Simulation summary

formula; symmetry; theory; remark; result
BaRu₂Ga₂C; P4/mmm; DFT-r2SCAN; -; "interband part of Im ε(ω) at a photon energy of 0.5 eV 25; interband part of Im ε(ω) at a photon energy of 0.75 eV 23; interband part of Im ε(ω) at a photon energy of 1 eV 27; interband part of Im ε(ω) at a photon energy of 1.25 eV 29; interband part of Im ε(ω) at a photon energy of 1.5 eV 20; interband part of Im ε(ω) at a photon energy of 2 eV 16"
Mg₄Ag₅Bi; P4/mmm; vdW-DF-cx; doubtful; average DOS within approximately ±0.4 eV of the Fermi level 0.270 states/eV per atom